formula & space group & theory & result \\
\hline
W2O3 & R-3c & r²SCAN+U & cell volume (hexagonal axes, Z = 6) 372.3 Å³; volume per atom 12.41 Å³ \\
ordered YSc$_{0.5}$In$_{0.5}$N$_{2}$ & #12 & PET-OMat-S (machine-learned potential) & unit cell volume 432.8 Å³; number of atoms in the cell 32 \\